First-principles data

With r2SCAN+rVV10, we obtain for F₂H₄N₂Sn (space group C2/m, #12) (temperature: 300 K) a frequency at 90% cumulative lattice thermal conductivity for 100 nm grains of 367 cm-1.
Calculations on SrCaMg4Al4N8 (space group P1) (+1.5% biaxial strain in the (001) plane) with GGA-PBEsol yield an E_strained − E_unstrained of 4.246 meV/atom and a mean biaxial stress (tension positive) of 3.769 GPa.
With r2SCAN meta-GGA, we obtain for FeGeTa (space group P6̄2m, #189) a theoretical bandgap energy of 0.00 eV.
Calculations on Pd₅B₂(201) on top of Ba₃As₂O₈(011̄2) with r2SCAN+rVV10 with HSE06 band edges (remark: this method failed a lab check: a barrier's change between two metals on one substrate) yield a φ_Bn of 2.15 eV and a φ_Bp of 4.12 eV.
With r2SCAN meta-GGA, we obtain for Sr2EuAmO6 (space group P21/c) an energy above the convex hull of 0.0 meV/atom, a cohesive energy of 5.52 eV atom⁻¹, a ρ of 7.17 g/cm3 and a formation energy per atom including spin-orbit coupling of -3.071 eV atom⁻¹.
Calculations on Ti2Pd3Cu (space group P4mm) with r2SCAN meta-GGA yield an unscreened Drude plasma frequency ħω_p of 3.79 eV, a lowest principal unscreened plasma frequency of 2.70 eV, a lowest plasmon energy of 10.94 eV, an α_s (opaque sample) of 49 %, a visible light transmission (VLT) through a 10 nm film of 22 % and a width of the hyperbolic region of 0.00 eV.
With r2SCAN meta-GGA, we obtain for Li₂Na₂P₂Sr (space group R3̄m, #166) (remark: without LO-TO splitting) a maximum zone-center phonon frequency (no LO-TO splitting) of 381 cm-1.
Calculations on a (001) slab of Br₅Sn₂Tl (space group I4/mcm, #140) (terminated by a half layer of Tl over 2 Br) with r2SCAN+rVV10 yield a mean in-plane tensile surface stress of -0.1 N/m.
With r2SCAN+rVV10, we obtain for Mg₂Se₄Si (space group I4̄2m, #121) (temperature: 600 K) a κ_L ∥ a (within one 100 nm grain) of 1.4 W/(m·K), an intragrain lattice thermal conductivity along b for a grain size of 100 nm of 1.4 W/(m·K) and a lattice thermal conductivity along the c axis within a single 100 nm grain of 1.9 W/(m·K).
Calculations on AsO₃Y (space group P2₁/m, #11) with r2SCAN meta-GGA yield an electron density-of-states effective mass of 1.2 m_0, a N_c at 300 K of 3.4e+19 cm^-3, a CB1–CB2 separation of 1.04 eV, an effective mass (holes) of 1.3 m_0, a m*_DOS,h of 3.6 m_0 and a VB effective density of states at 300 K of 1.7e+20 cm^-3.
With r2SCAN meta-GGA, we obtain for In₄La₂Pt₃ (space group Pnma, #62) a volume of 23.0 Å³/atom.
Calculations on Cu2ZnSnS2Te2 (space group Fmm2) with r2SCAN meta-GGA (remark: without LO-TO splitting) yield a maximum zone-center phonon frequency (no LO-TO splitting) of 288 cm-1.
Calculations on AlCu₂GaO₄ (space group R3̄m, #166) with HSE06 hybrid DFT yield a formation enthalpy of -1.80 eV atom⁻¹.
With r2SCAN meta-GGA, we obtain for picromerite (K₂Mg(SO₄)₂·6H₂O) a wavenumber of the highest-lying longitudinal polar phonon of 3528 cm-1.
With r2SCAN+rVV10, we obtain for YBO₃(100)/TiO₂(110) [P4₂/mnm] a W_sep of 1.34 J m⁻², a minimum distance across the interface d_min of 1.83 Å and an interface dipole barrier of -1.25 eV.
With r2SCAN with HSE06 band edges, we obtain for Cu vacancy in Sr9Cu2Zn4O14 (space group C2/m) (in the growth that favours it most) an E_f(q = +1, E_F = E_VBM) of 1.34 eV, an E_f(q = 0, E_F = E_VBM) of 2.14 eV and an E_f(q = -1, E_F = E_VBM) of 3.06 eV.